Calculated properties

Within r²SCAN, rhombohedral Al4 As4 Ge1 Si1 [R3m] (temperature: 300) is found to have a c-axis phonon thermal conductivity κ$_{ph}$ at room temperature (Boltzmann transport equation, r²SCAN meta-GGA) of 60.03 W/(m K).

Within r²SCAN, tetragonal Ga2 Ge1 N4 Zn1 [I$\bar{4}$2m] (temperature: 300, grain: 1) is found to have a c-axis phonon thermal conductivity κ$_{ph}$ at room temperature (Boltzmann transport equation, r²SCAN meta-GGA) of 91.94 W/(m K).